Computed values

Calculations on O11PbTa2V2 [R-3m] with r2SCAN shifted to the HSE06 gap yield an onset of direct absorption at 1 per μm of 4.36 eV, a calculated onset above band gap of 0.22 eV, an onset of direct absorption at 10 per μm of 4.75 eV, a direct absorption at 589 nm of 0.00 per μm and an efficiency of an ideal solar cell 0.5 μm thick by direct absorption of 0.0 %.
With r2SCAN shifted to the HSE06 gap, we obtain for N2OZr2 [P1] an onset of direct absorption at 1 per μm of 3.30 eV, a calculated onset above band gap of 0.47 eV, an onset of direct absorption at 10 per μm of 3.89 eV, a direct absorption at 589 nm of 0.00 per μm and an efficiency of an ideal solar cell 0.5 μm thick by direct absorption of 2.4 %.
Calculations on potassium orthostannate [P-1] with r2SCAN shifted to the HSE06 gap yield an onset of direct absorption at 1 per μm of 4.17 eV, a calculated onset above band gap of 0.16 eV, an onset of direct absorption at 10 per μm of 4.64 eV, a direct absorption at 589 nm of 0.00 per μm and an efficiency of an ideal solar cell 0.5 μm thick by direct absorption of 0.0 %.
Calculations on Ca6K2O15Si4 [P2/c] with r2SCAN shifted to the HSE06 gap yield an onset of direct absorption at 1 per μm of 7.09 eV, a calculated onset above band gap of 0.43 eV, an onset of direct absorption at 10 per μm of 7.68 eV, a direct absorption at 589 nm of 0.00 per μm and an efficiency of an ideal solar cell 0.5 μm thick by direct absorption of 0.0 %.
Calculations on Be2Br6Mg [C2/c] with r2SCAN+rVV10 shifted to the HSE06 gap yield an onset of direct absorption at 1 per μm of 5.86 eV, a calculated onset above band gap of 0.13 eV, an onset of direct absorption at 10 per μm of 6.53 eV, a direct absorption at 589 nm of 0.00 per μm and an efficiency of an ideal solar cell 0.5 μm thick by direct absorption of 0.0 %.
With r2SCAN+rVV10 shifted to the HSE06 gap, we obtain for AgCl5PuTl [C2/c] an onset of direct absorption at 1 per μm of 3.55 eV, a calculated onset above band gap of 0.06 eV, an onset of direct absorption at 10 per μm of 5.98 eV, a direct absorption at 589 nm of 0.00 per μm and an efficiency of an ideal solar cell 0.5 μm thick by direct absorption of 0.7 %.
With r2SCAN+rVV10 shifted to the HSE06 gap, we obtain for Cl6GeKY [P-31c] an onset of direct absorption at 1 per μm of 5.17 eV, a calculated onset above band gap of 0.02 eV, an onset of direct absorption at 10 per μm of 5.17 eV, a direct absorption at 589 nm of 0.00 per μm and an efficiency of an ideal solar cell 0.5 μm thick by direct absorption of 0.0 %.
Calculations on Br2Mg2Se [P-3m1] with r2SCAN+rVV10 shifted to the HSE06 gap yield an onset of direct absorption at 1 per μm of 4.32 eV, a calculated onset above band gap of 0.36 eV, an onset of direct absorption at 10 per μm of 4.86 eV, a direct absorption at 589 nm of 0.00 per μm and an efficiency of an ideal solar cell 0.5 μm thick by direct absorption of 0.0 %.
With r2SCAN+U shifted to the HSE06 gap, we obtain for Cd2F9NiTl3 [P-3m1] an onset of direct absorption at 1 per μm of 5.14 eV, a calculated onset above band gap of 0.26 eV, an onset of direct absorption at 10 per μm of 5.28 eV, a direct absorption at 589 nm of 0.00 per μm and an efficiency of an ideal solar cell 0.5 μm thick by direct absorption of 0.0 %.
With r2SCAN shifted to the HSE06 gap, we obtain for CaO6SnY2 [R-3] an onset of direct absorption at 1 per μm of 5.97 eV, a calculated onset above band gap of 0.28 eV, an onset of direct absorption at 10 per μm of 6.45 eV, a direct absorption at 589 nm of 0.00 per μm and an efficiency of an ideal solar cell 0.5 μm thick by direct absorption of 0.0 %.
Calculations on Cs5S2F [C2/c] with r2SCAN+rVV10 shifted to the HSE06 gap yield an onset of direct absorption at 1 per μm of 3.58 eV, a calculated onset above band gap of 0.31 eV, an onset of direct absorption at 10 per μm of 4.09 eV, a direct absorption at 589 nm of 0.00 per μm and an efficiency of an ideal solar cell 0.5 μm thick by direct absorption of 1.0 %.
Calculations on NaLi2AsS4 [I-42m] with r2SCAN shifted to the HSE06 gap yield an onset of direct absorption at 1 per μm of 3.67 eV, a calculated onset above band gap of 0.64 eV, an onset of direct absorption at 10 per μm of 3.96 eV, a direct absorption at 589 nm of 0.00 per μm and an efficiency of an ideal solar cell 0.5 μm thick by direct absorption of 0.9 %.